Simulation summary

hexagonal Al3AuRh2Zr3 in P-62m, #189 / r²SCAN / field gradient Vzz (Zr) 5.26 ×10²¹ V/m² / field gradient's asymmetry (Zr) 0.16 / quadrupole coupling size (Zr) 22.4 MHz / highest NQR line (Zr) 6.67 MHz / field gradient Vzz (Rh) 18.6 ×10²¹ V/m² / field gradient's asymmetry (Rh) 0.00
orthorhombic MnO3Ti in Pnma, #62 / r2SCAN+U / quadrupole coupling size (Ti) 8.50 MHz / highest NQR line (Ti) 1.82 MHz
orthorhombic AlCs2KSb2 in Ibam, #72 / r2SCAN+rVV10 / quadrupole coupling size (K) 4.04 MHz / highest NQR line (K) 2.25 MHz / field gradient Vzz (Al) 0.098 ×10²¹ V/m² / field gradient's asymmetry (Al) 0.40 / quadrupole coupling size (Al) 0.347 MHz / highest NQR line (Al) 0.101 MHz
alpha-Lu2O7Si2 / r²SCAN / nearest neighbours (Si–O) 1.60 Å / nearest neighbours (Lu–O) 2.15 Å
Pd4SnGe in Pnma / r²SCAN / mean Bader charge (Pd) -0.29 e / mean Bader charge (Sn) 0.71 e / mean Bader charge (Ge) 0.45 e
Pd2PtSn in P4/mmm, -3% biaxial strain in the (001) plane / HISS / lowest optical phonon at the zone centre (negative if imaginary) 85.52 cm⁻¹
norbergite-type BFe3O6 / HSE / calculated least direct gap 3.14 eV
hexagonal B2InNb4S in P-6m2, #187 / r²SCAN / formation energy -0.76 eV per atom
tetragonal Ba2In7Zn in P-4m2, #115 / r2SCAN+rVV10 / formation energy -0.48 eV per atom
NaCdPO4 in Pnma / r²SCAN / electron density of states mass 0.45 m_e / effective density of conduction states at 300 K 7.5e+18 per cm³ / distance to the next conduction band 1.31 eV / hole mass 4.2 m_e / hole density of states mass 6.8 m_e / effective density of valence states at 300 K 4.4e+20 per cm³
cubic CaNa10Sn12 in I-43m, #217 / r2SCAN+rVV10 / formation energy -0.33 eV per atom
monoclinic Au8Ga2Si in C2/m, #12 / r²SCAN / states at the Fermi level per eV per atom of its element (Au 5d) 0.082 / states at the Fermi level per eV per atom of its element (Ga 4s) 0.15 / states at the Fermi level per eV per atom of its element (Ga 4p) 0.25 / states at the Fermi level per eV per atom of its element (Si 3p) 0.37
tetragonal FeTi4 in I4/m, #87, at 3 GPa / r2SCAN-L / density of states within about 0.2 eV of the Fermi level 1.271 states/eV per atom
CdCl2-type CoCl2 in R-3m, at 600 K / r2SCAN+U+rVV10 / frequency below which heat is carried in 100 nm grains (50%) 73 cm-1 / frequency below which heat is carried in 100 nm grains (90%) 143 cm-1
MnNiP4 in P2/m / SevenNet-l3i5 (machine-learned potential) / bulk modulus 138 GPa
orthorhombic AlLaPd4 in Cmmm, #65 / r²SCAN / unscreened plasma energy of free electrons 3.86 eV / least unscreened plasma energy over polarisations 3.24 eV / lowest plasmon 22.77 eV / plasmonic quality −ε1/ε2 at 633 nm 0.29 / sunlight absorbed by an opaque piece 38 % / daylight through a 10 nm film 27 %